DFT (PBE) predicts that orthorhombic CdPdO2 in Pmna has a cell volume V (Z = 2) of 116.5 Å³ and a volume per atom of 14.57 Å³.
DFT (r2SCAN) gives orthorhombic Sm3Rh4As4 in Immm a cell volume V (Z = 2) of 421.5 Å³.
DFT (PBEsol) predicts that tetragonal Ti4CN3 in I4/mmm has a cell volume V (Z = 2) of 150.9 Å³ and a volume per atom of 9.433 Å³.
PBE+D3(BJ) predicts that monoclinic Bi2Sb4Te9 in C2/m has a cell volume V (Z = 2) of 965.8 Å³.
optPBE-vdW gives Y2Ni2Te in P-6m2 a cell volume V of 113.1 Å³, a number of atoms in the cell of 5 and a volume per atom of 22.63 Å³.
DFT (PBEsol) gives orthorhombic CsAu2F3 in Immm a cell volume V of 243.7 Å³ and a number of atoms in the cell of 12.
PET-OMat-S (machine-learned potential) gives tetragonal ordered In0.25Ga0.25Al0.5N in I-4 a cell volume V of 193.7 Å³, a number of atoms in the cell of 16 and a volume per atom of 12.10 Å³.
SevenNet-0+D3(BJ) (machine-learned potential) gives trigonal RbAlSbH in P3m1 a cell volume V of 107.3 Å³, a number of atoms in the cell of 4 and a volume per atom of 26.82 Å³.
PET-OMAD-S (machine-learned potential) gives monoclinic Ba4AgGe in C2/c a cell volume V of 979.9 Å³ and a number of formula units Z of 4.
DFT (PBEsol) predicts that monoclinic Zn2SSe in Cm has a cell volume V of 499.1 Å³ and a number of formula units Z of 6.
r2SCAN+rVV10 predicts that rhombohedral BaGa in R-3m has a cell volume V (hexagonal axes, 12 atoms) of 462.7 Å³ and a volume per atom of 38.56 Å³.
HSE12s predicts that tetragonal YCdCu in I4mm has a cell volume V of 128.7 Å³, a number of atoms in the cell of 6 and a volume per atom of 21.45 Å³.
DFT (PBEsol) gives monoclinic Pb3Nb2O8 in C2 a cell volume V (26 atoms) of 408.5 Å³ and a volume per atom of 15.71 Å³.
DFT (r2SCAN) gives tetragonal Fe7Al in I4/mmm a cell volume V (16 atoms) of 189.8 Å³ and a volume per atom of 11.86 Å³.
rev-vdW-DF2 predicts that InSeBr in P63mc has a cell volume V (6 atoms) of 171.4 Å³.
DFT (PBEsol) predicts that triclinic InGa2Al3As2P4 in P1 has a cell volume V of 262.1 Å³, a number of formula units Z of 1 and a volume per atom of 21.84 Å³.
DFT (PBEsol) gives ScTaCo2Bi2 in I-42d a cell volume V of 445.0 Å³, a number of atoms in the cell of 24 and a volume per atom of 18.54 Å³.
DFT (r2SCAN) gives tetragonal Al2AsS4 in P4/nnc a cell volume V (28 atoms) of 626.9 Å³.
PET-MAD-S 1.6 (machine-learned potential) gives In3Ga2AsP4 in R3m a cell volume V (hexagonal axes) of 721.0 Å³, a number of formula units Z of 3 and a volume per atom of 24.03 Å³.
SevenNet-l3i5 (machine-learned potential) gives rhombohedral Tl2SnPbBr6 in R3 a cell volume V (hexagonal axes, 30 atoms) of 1196 Å³.
DFT (r2SCAN) gives Ca2LaVO6 in Cmc21 a cell volume V (Z = 4) of 588.0 Å³ and a volume per atom of 14.70 Å³.
r2SCAN+rVV10 gives orthorhombic perovskite SrHfO3 in Pnma a cell volume V (20 atoms) of 270.8 Å³.
PET-MAD-S 1.6 (machine-learned potential) predicts that hexagonal LaHgPb in P63mc (remark: doubtful: it relaxed to a cell whose proportions differ from the given one's by over 8%) has a cell volume V of 175.3 Å³ and a number of atoms in the cell of 6.
DFT (r2SCAN) gives hexagonal Sc5Ga3Al in P63/mcm a cell volume V (18 atoms) of 354.6 Å³ and a volume per atom of 19.70 Å³.
DFT (r2SCAN) gives Cu7Ti10S20 in Cm a cell volume V (Z = 2) of 1292 Å³.
DFT (r2SCAN) gives cubic Ba2Ir3O9 in I23 a cell volume V of 845.0 Å³ and a number of atoms in the cell of 56.
DFT (r2SCAN) predicts that InSn3 in I-42d has a cell volume V of 438.1 Å³, a number of formula units Z of 4 and a volume per atom of 27.38 Å³.
DFT (r2SCAN) gives orthorhombic Pd6CoAl2 in Fmmm a cell volume V (36 atoms) of 511.7 Å³.
vdW-DF2 gives tetragonal Fe7Pd in I4/mmm a cell volume V of 210.3 Å³ and a number of formula units Z of 2.
PET-OMAD-S (machine-learned potential) predicts that rhombohedral MgPbSSe in R3m has a cell volume V (hexagonal axes, Z = 3) of 274.1 Å³.
DFT (r2SCAN) gives Ti2SnO6 in C222 a cell volume V (18 atoms) of 376.8 Å³.
hybrid DFT (HSE06) predicts that triclinic BeCdHg3S5 in P1 has a cell volume V of 229.7 Å³ and a number of atoms in the cell of 10.